Simulation summary

According to r2SCAN+rVV10, the (101) surface of BaMnSbF in P4/nmm (ending in Sb over MnF) has an E − E_VBM of occupied surface states of 0.30 eV and a half the trace of the surface stress tensor (tensile positive) of 0.3 N/m. According to r2SCAN+U, the (001) monoclinic Ba₇Ca₂Mn₃Cr₂O₂₀ surface in C2/m (terminated by O over a half layer of Ba and Cr) has an E − E_VBM of occupied surface states of 0.15 eV and a half the trace of the surface stress tensor (tensile positive) of -0.1 N/m.